When Ir2S3 (space group Pbcn) is calculated with MS2, the cell volume V is 312.6 Å³ and the number of formula units Z is 4.

When AuBi (space group R-3m) is calculated with r2SCAN+rVV10, the unit cell volume (hexagonal axes, 12 atoms) is 306.6 Å³.